Calculated properties

1. tetragonal IrW (space group #123): RPBE unit-cell volume 30.62 Å³, number of formula units Z 1
2. trigonal SeZn (space group #156): PBEsol cell volume 357.7 Å³, number of atoms in the cell 16
3. hexagonal Laves phase Fe2Nb: BLYP cell volume V 163.2 Å³, number of formula units Z 4
4. antiperovskite BiCa3N (space group #221): LDA unit-cell volume 109.9 Å³, number of formula units Z 1
5. tetragonal Ba2GaZn7 (space group #115): r2SCAN cell volume V (10 atoms) 219.8 Å³
6. rhombohedral CsGa7 (space group #166): PBE volume of the conventional unit cell (hexagonal axes, Z = 6) 1162 Å³
7. rhombohedral AlGaIn2O6 (space group #146): PBE unit-cell volume (hexagonal axes) 337.9 Å³, number of atoms in the cell 30
8. MgAg2GeSe4 (space group C2): MACE-MPA-0 (machine-learned potential) cell volume V 427.0 Å³, number of formula units Z 2, volume per atom 26.69 Å³
9. hexagonal NSnTi2 (space group #194): r2SCAN volume of the conventional unit cell (8 atoms) 115.9 Å³
10. hexagonal AsMo (space group #187): TM unit cell volume 31.76 Å³, number of formula units Z 1
11. trigonal C2K2Pt (space group #164): r2SCAN volume of the unit cell 118.6 Å³, number of atoms in the cell 5
12. monoclinic BiLaO3 (space group #14): PBEsol conventional cell volume (Z = 4) 335.5 Å³, volume per atom 16.78 Å³
13. MgScGaO4 (space group P4122): r2SCAN+U volume of the conventional unit cell (28 atoms) 311.6 Å³, volume per atom 11.13 Å³
14. orthorhombic CuPS (space group #62): PBEsol unit cell volume (Z = 4) 203.1 Å³, volume per atom 16.93 Å³
15. hexagonal Ge2PRu3Sc3 (space group #189): r2SCAN cell volume 141.1 Å³, number of formula units Z 1
16. orthorhombic BrClCo (space group #24): r2SCAN+U+rVV10 volume of the conventional unit cell (12 atoms) 319.2 Å³